compound, space group, method, result
InAl2NAs2, I-4m2, DFT (PBEsol), volume of the unit cell (12 atoms) 227.6 Å³
Ga2B2N3P, Amm2, PET-OMAD-S (machine-learned potential), volume of the unit cell 161.7 Å³; number of formula units Z 2
NaAlGe, P4/nmm, r2SCAN meta-GGA, volume of the unit cell 126.4 Å³; number of formula units Z 2
NbCuSe2, P6_3mc, DFT (PBEsol), volume of the unit cell 146.2 Å³; number of atoms in the cell 8
TaZrAl4, F-43m, PET-OMAD-S (machine-learned potential), volume of the unit cell 390.6 Å³; number of formula units Z 4; volume per atom 16.27 Å³
ordered Mg0.25Hg0.5Cd0.25Ge0.5Si0.5P2, P-4, r2SCAN meta-GGA, volume of the unit cell (16 atoms) 347.0 Å³
CaPt4Ga2, P4_2/mnm, DFT (PBEsol), volume of the unit cell (14 atoms) 237.2 Å³; volume per atom 16.94 Å³
RuPdSi2, P4/mmm, SG4, volume of the unit cell (Z = 1) 52.14 Å³; volume per atom 13.03 Å³